[revPBE] B2 CoTi: unit cell volume (Z = 1) = 27.13 Å³
[DFT-LDA] Hf₂TiSe₃S₃ [P1, No. 1]: unit cell volume = 189.7 Å³, number of atoms in the cell = 9
[DFT-LDA] MgCu₂SnSe₄ [P-42m, No. 111]: unit cell volume = 183.7 Å³, number of atoms in the cell = 8
[r2SCAN meta-GGA] Cs₂ThW₃O₁₂ [R-3m, No. 166]: unit cell volume (hexagonal axes, Z = 3) = 910.4 Å³, volume per atom = 16.86 Å³
[PET-OMat-S (machine-learned potential)] IrCo₆ [R-3, No. 148]: unit cell volume (hexagonal axes) = 241.2 Å³, number of formula units Z = 3
[DFT (PBEsol)] neodymium copper oxide [I4/mmm, No. 139]: unit cell volume (Z = 2) = 177.9 Å³
[DFT (PBEsol)] CsSc3Ru2Sn [I4/mmm]: unit cell volume = 679.0 Å³, number of formula units Z = 4
[r2SCAN+rVV10] Hg₅TeSe₄ [P3m1, No. 156]: unit cell volume (20 atoms) = 602.8 Å³, volume per atom = 30.14 Å³
[SevenNet-0 (machine-learned potential)] UPtAu₄ [F-43m, No. 216]: unit cell volume (Z = 4) = 475.6 Å³, volume per atom = 19.82 Å³
[r2SCAN meta-GGA] Co₃Pt₇Ga₂ [P-3m1, No. 164]: unit cell volume (Z = 1) = 171.7 Å³, volume per atom = 14.31 Å³
[HSE06 hybrid DFT] Mg4Pt2PdZn [C2/m]: unit cell volume (16 atoms) = 256.3 Å³, volume per atom = 16.02 Å³
[HSE06 hybrid DFT] Na₂Sn₂O₃ [R32, No. 155]: unit cell volume (hexagonal axes, 21 atoms) = 372.8 Å³, volume per atom = 17.75 Å³
[MACE-MPA-0 (machine-learned potential)] titanium monosilicide [Fm-3m, No. 225]: unit cell volume = 128.8 Å³, number of formula units Z = 4
[r2SCAN+rVV10] Fr2CuTaS4 [Fddd]: unit cell volume (64 atoms) = 1984 Å³
[WC] A15 Ti₃Au: unit cell volume = 129.1 Å³, number of formula units Z = 2
[r2SCAN meta-GGA] MgHfHg₆ [P-6m2, No. 187]: unit cell volume = 172.1 Å³, number of atoms in the cell = 8
[PET-OMAD-S (machine-learned potential)] MgHg2O3 [P3m1]: unit cell volume = 91.06 Å³, number of formula units Z = 1
[DFT-LDA] Mg₂SO [I-42d, No. 122]: unit cell volume (32 atoms) = 534.9 Å³
[BEEF-vdW] TiMoC [Pmn21]: unit cell volume = 75.60 Å³, number of atoms in the cell = 6
[WC] Al2AsSb [P3m1]: unit cell volume = 105.5 Å³, number of formula units Z = 1
[PET-OMat-S+D3(BJ) (machine-learned potential)] InSbTe₂S [Cm, No. 8]: unit cell volume (Z = 4) = 577.2 Å³, volume per atom = 28.86 Å³
[r2SCAN+U] Y₃TiO₆ [C2/m, No. 12]: unit cell volume = 1549 Å³, number of atoms in the cell = 120
[DFT (PBE)] TaNbS₈ [P422, No. 89]: unit cell volume = 190.2 Å³, number of formula units Z = 1
[r2SCAN+D4] S2O3Br3Cl [P-1]: unit cell volume = 431.6 Å³, number of formula units Z = 2, volume per atom = 23.98 Å³